| Crystal | Space group | Case | experiment | Method | Remark | Result |
|---|---|---|---|---|---|---|
| hexagonal Ni6NbSi | No. 187 | - | - | SevenNet-l3i5 (machine-learned potential) | - | lowest optical phonon at the zone centre (negative if imaginary) 69.21 cm⁻¹ |
| RbNa4CuO2Se | P4/mmm | - | - | DFT-r2SCAN | - | lowest optical phonon at the zone centre (negative if imaginary) 60.90 cm⁻¹; mean electronic relative permittivity 3.388; long-wavelength refractive index (mean over directions) 1.841 |
| tetragonal SrIn2F4 | No. 139 | - | - | rVV10 | - | lowest optical phonon at the zone centre (negative if imaginary) 56.96 cm⁻¹ |
| YAg2Al3 | P6/mmm | - | - | MACE-MPA-0 (machine-learned potential) | - | lowest optical phonon at the zone centre (negative if imaginary) 80.76 cm⁻¹ |
| full-Heusler SnCo2Sc | - | at 15 GPa | - | HISS | doubtful | lowest optical phonon at the zone centre (negative if imaginary) 190.2 cm⁻¹ |
| orthorhombic Hg2Ba | No. 74 | on the lattice of BaIn2 | - | DFT-PBEsol | - | lowest optical phonon at the zone centre (negative if imaginary) 25.66 cm⁻¹ |
| tetragonal GaPdRuTi | No. 119 | - | - | DFT-PBEsol | - | lowest optical phonon at the zone centre (negative if imaginary) 141.0 cm⁻¹; resistivity from phonons at 300 K (in the basal plane) 141.0 μΩ cm; resistivity from phonons at 300 K (along c) 7.726 μΩ cm; electron-phonon coupling constant λ 0.276; electrons' mean free path at 300 K 8.232 nm |
| orthorhombic Ag3PS4 | No. 31 | - | - | DFT-HSE06 | - | lowest optical phonon at the zone centre (negative if imaginary) 30.44 cm⁻¹ |
| rhombohedral Ga2In5P3Sb4 | No. 160 | - | - | DFT-r2SCAN | metallic, and in good metals electrons carry most of the heat; the lattice part leaves out scattering by electrons, so may be too high | lowest optical phonon at the zone centre (negative if imaginary) 23.53 cm⁻¹; mean lattice thermal conductivity at 300 K 5.513 W/(m K); lattice thermal conductivity along the c axis at 300 K 4.698 W/(m K); mean lattice thermal conductivity at 300 K with a single isotope of each element 5.533 W/(m K) |
| monoclinic Ga2In3P2Sb3 | No. 5 | +0.8% biaxial strain in the (010) plane | - | DFT-r2SCAN | - | lowest optical phonon at the zone centre (negative if imaginary) 61.83 cm⁻¹ |
| CoCuAg8 | Cmmm | on the lattice of CoCuPt8 | - | DFT-PBEsol | - | lowest optical phonon at the zone centre (negative if imaginary) 87.39 cm⁻¹ |
| rhombohedral Zn2Cd2S3Te | No. 160 | -1% biaxial strain in the (0001) plane | - | DFT-r2SCAN | - | lowest optical phonon at the zone centre (negative if imaginary) 21.89 cm⁻¹ |
| rhombohedral GeSi9 | No. 160 | - | Si0.9Ge0.1 (alloy, Fd-3m): thermal conductivity 10 W/(m K) (323 K, approximate value, thin film) | PET-MAD-S 1.6 (machine-learned potential) | - | lowest optical phonon at the zone centre (negative if imaginary) 71.11 cm⁻¹; mean lattice thermal conductivity at 300 K 74.30 W/(m K); lattice thermal conductivity across the c axis at 300 K 89.97 W/(m K); lattice thermal conductivity along the c axis at 300 K 42.94 W/(m K); mean lattice thermal conductivity at 300 K with a single isotope of each element 81.91 W/(m K) |
| tetragonal AlYLi2O4 | No. 121 | - | - | DFT-PBEsol | - | lowest optical phonon at the zone centre (negative if imaginary) 195.2 cm⁻¹; mean electronic relative permittivity 3.696; long-wavelength refractive index (mean over directions) 1.923; birefringence (extraordinary less ordinary index) 0.009 |
| orthorhombic Pb2Se3S | No. 42 | - | - | DFT-PBEsol | - | lowest optical phonon at the zone centre (negative if imaginary) -51.08 cm⁻¹ |
| tetragonal Cu2MgGeTe4 | No. 121 | - | - | PET-OMat-S (machine-learned potential) | - | lowest optical phonon at the zone centre (negative if imaginary) 45.32 cm⁻¹ |
| tetragonal SiGe3O8 | No. 81 | -2.4% biaxial strain in the (001) plane | - | MACE-MPA-0 (machine-learned potential) | - | lowest optical phonon at the zone centre (negative if imaginary) 43.52 cm⁻¹ |
| CdPd2Cu | Fm-3m | on the lattice of ZnPd2Cu | - | MACE-MPA-0 (machine-learned potential) | - | lowest optical phonon at the zone centre (negative if imaginary) 171.8 cm⁻¹ |
| trigonal AlCo2Ge2 | No. 164 | - | - | DFT-PBEsol | - | lowest optical phonon at the zone centre (negative if imaginary) 151.7 cm⁻¹ |
| tetragonal ZnAgPd | No. 107 | - | - | DFT-r2SCAN | - | lowest optical phonon at the zone centre (negative if imaginary) 108.0 cm⁻¹ |
| orthorhombic In2RhY | No. 63 | - | - | CHGNet 0.3.0 (machine-learned potential) | - | lowest optical phonon at the zone centre (negative if imaginary) 40.44 cm⁻¹ |
| orthorhombic Ca4SeS2Te | No. 47 | - | - | DFT-PBEsol | - | lowest optical phonon at the zone centre (negative if imaginary) 73.90 cm⁻¹; mean electronic relative permittivity 5.829; long-wavelength refractive index (mean over directions) 2.414 |
| trigonal BeSrSbH | No. 156 | +1.5% uniaxial strain along [0001] | - | PET-MAD-S 1.6 (machine-learned potential) | - | lowest optical phonon at the zone centre (negative if imaginary) 117.8 cm⁻¹ |
| rhombohedral Cd4Se3Te | No. 160 | - | - | DFT-PBEsol | - | lowest optical phonon at the zone centre (negative if imaginary) 24.23 cm⁻¹ |